Simulation summary

At the DFT-PBEsol level, YTi₂BiO₆ (yttrium titanium bismuth oxide) (I4mm) (remark: another spin order may be lower) shows a total spin moment per formula unit of 1.70 μB.
According to DFT-r2SCAN, Hf₅Ir₁₁Pd₂Pt₂ intermetallic (P4/mmm) has a magnetic moment of 0.00 μB per formula unit.
According to r2SCAN+rVV10, BeF2 (P41212) has a total spin moment of 0.00 μB per formula unit.
According to DFT-r2SCAN, TmZnGa (P63mc) (remark: 4f moments left out) has a net moment per formula unit of 0.00 μB.
At the DFT-r2SCAN level, Ta₃Bi₂Rb₂CsO₁₂ (R3̄m) shows a total magnetic moment per formula unit of 0.00 μB.
At the WC level, Co₅Ge₂Si₃ (C2/m) (remark: another spin order may be lower) shows a magnetic moment of 1.82 μB/formula unit.
According to vdW-DF3-opt2, Cs₂Ag₂Cl (cesium silver chloride) (P4/mmm) has a net moment of 0.00 μB/formula unit.
According to r2SCAN+rVV10, Mg₂CuO₂Cl₂ (I4/mmm) has a total magnetic moment per formula unit of 0.00 μ_B.
At the DFT-PBE level, CdMn₅Se₆ (cadmium manganese selenide) (C2/m) (remark: not the ground state) shows a total spin moment of 22.79 μB/formula unit.
According to r2SCAN+rVV10, WNaOF₂ (Pna2₁) has a total spin moment of 0.00 μB per formula unit.
According to DFT-r2SCAN, Zr₃In₂Pb₃C₂ (zirconium indium lead carbide) (R3̄m) has a total magnetic moment of 0.00 μB per formula unit.
At the r2SCAN+SOC level, ZrTa₂Fe₃ intermetallic (P4/mmm) shows a magnetic moment of 2.32 μB per formula unit.
According to DFT-r2SCAN, MgBeSe₂ (magnesium beryllium selenide) (I4̄2d) has a net moment per formula unit of 0.00 μB.
According to MS-B86bl, Mn₂NiO₈ (manganese nickel oxide) (P3̄) has a total magnetic moment of 2.00 μB per formula unit.
At the DFT-r2SCAN level, B2 AuMg shows a total magnetic moment per formula unit of 0.00 μ_B.
According to HISS, Fe3In (Pm-3m) has a total magnetic moment of 8.68 μB/formula unit.